DFT results

Sr2Zr7O16 (space group R-3) by MACE-MPA-0 (machine-learned potential) -> cell volume (hexagonal axes) 989.2 Å³, number of formula units Z 3
rhombohedral LuScO₂ (space group No. 166) by r²SCAN -> unit cell volume (hexagonal axes) 190.3 Å³, number of atoms in the cell 12
triclinic Ge₄S₅O₃ (space group No. 1) by LDA -> cell volume 227.5 Å³, number of atoms in the cell 12
tetragonal NaMg₂InSe₄ (space group No. 121) by r2SCAN+D3(BJ) -> cell volume 444.4 Å³, number of formula units Z 2